r2SCAN gives tetragonal BaZn2In2 [P4/nmm] a spectral reflectance R(λ) at 450 nm of 57 %, a spectral reflectance R(λ) at 550 nm of 53 %, a spectral reflectance R(λ) at 633 nm of 56 % and a spectral reflectance R(λ) at 650 nm of 55 %. PBEsol predicts that orthorhombic W2Ru3IrCo2 [Pmm2] has a ΔHf of -0.10 eV/atom. r2SCAN+rVV10 gives monoclinic Cs2NaTlI4 [P2/m] an energy above the hull (EAH) of 54 meV/atom, an energy of cohesion of 2.75 eV/atom, a ρ_calc of 4.49 g/cm3 and a spin-orbit-corrected formation energy per atom of -1.365 eV/atom. r2SCAN predicts that monoclinic RbCoIrS3 [P21/m] has a net spin moment of 0.00 μB per atom. PET-OMat-S (machine-learned potential) gives hexagonal Ni2AgCuIn2 [P-6m2] a lowest optical phonon frequency at Γ (imaginary shown as negative) of -64.58 cm^-1. r2SCAN+U gives monoclinic LiMnF4 [P21/c] a modulus of elasticity in shear of 33.1 GPa, an elastic modulus (E) of 84.5 GPa, a transverse contraction ratio of 0.28, a ρ_calc of 3.50 g/cm3, a bulk modulus under hydrostatic loading of 63.1 GPa and an A^U of 1.0. r2SCAN+rVV10 predicts that monoclinic BaScTe3 [C2/m] has an electric field gradient Vzz at Ba of 9.18 ×10²¹ V/m², a Ba-site field-gradient asymmetry parameter of 0.80, a Ba NQCC (absolute value) of 52.4 MHz, a highest nuclear quadrupole resonance frequency of barium of 28.8 MHz, an electric field gradient Vzz at Sc of 2.65 ×10²¹ V/m² and a Sc-site field-gradient asymmetry parameter of 0.48. the Wannier-Mott model (on r2SCAN's masses and permittivity) predicts that tetragonal ordered AgIn0.5Ga0.5Se2 [I-4] (remark: by the Wannier-Mott model) has a calculated binding energy of the exciton associated with the optical gap of 0.01 eV. r2SCAN+rVV10 gives Zr-ended zirconium tin carbide (0001) (211 MAX structure) with a scandium trialuminide (111) overlayer a work of separation of 3.31 J/m², an effective work of adhesion min(W_sep, 2γ_metal) of 3.00 J/m², an equilibrium contact angle of 0 degrees and a film–substrate separation of 2.51 Å. r2SCAN+rVV10 with HSE06 band edges gives 4H silicon carbide (10-10) with a rhodium(100) overlayer (remark: this method failed a lab check: a barrier's change between two metals on one substrate) a ΦBn of 2.01 eV and a ΦBp of 1.13 eV. r2SCAN predicts that hexagonal SrPdAl9 [P63/mmc] has a modulus of elasticity in shear of 35.8 GPa, an elastic modulus (E) of 93.0 GPa, a transverse contraction ratio of 0.30, a ρ_calc of 3.52 g/cm3, a bulk modulus under hydrostatic loading of 76.5 GPa and an A^U of 0.55. r2SCAN gives PdAg4Au [C2/m] an electric field gradient Vzz at Pd of -1.39 ×10²¹ V/m², a Pd-site field-gradient asymmetry parameter of 0.07, a Pd NQCC (absolute value) of 22.2 MHz and a highest nuclear quadrupole resonance frequency of palladium of 6.67 MHz. r2SCAN+U gives rhombohedral MgMn5O7F [R3m] an energy above the hull (EAH) of 53 meV/atom and a ρ_calc of 4.46 g/cm3. PBEsol0 gives monoclinic BaSr4N2Te2 [C2/m] a lowest optical phonon frequency at Γ (imaginary shown as negative) of 53.59 cm^-1. r2SCAN+rVV10 with HSE06 band edges predicts that zinc gallate (111) grown on MgMoN2(0001) has a valence band lineup (film measured from the substrate) of -4.23 eV and a conduction band lineup (film measured from the substrate) of -1.09 eV. r2SCAN+U gives monoclinic BaMnB2O5 [P21/c] a V/N of 13.0 A^3/atom.